Within r²SCAN, Ba2B2O5 (P2_1/c) is found to have a shear modulus G of 21.4 GPa, a tensile modulus of 57.9 GPa, a Poisson's ratio ν of 0.35, a D_calc of 4.38 g/cm³, a K of 61.0 GPa and a universal anisotropy index A^U of 1.3. Within r²SCAN+rVV10, CaTi4Te8 (R-3m) is found to have a N(E_F) including spin-orbit coupling of 0.55 per eV per atom. Within r²SCAN, SnMnAgSe4 (Imma) (at 300 K) is found to have a median phonon mean free path for heat conduction of 48 nm, a median group speed of heat-conducting phonon modes of 2.0 km s⁻¹ and a median lifetime of heat-carrying phonons of 20 ps. Ag2CuPt5 (I4/mmm) was studied in r²SCAN, where its spectral reflectance R(λ) at 450 nm equals 64 %, its spectral reflectance R(λ) at 550 nm equals 69 %, its spectral reflectance R(λ) at 633 nm equals 72 % and its spectral reflectance R(λ) at 650 nm equals 72 %.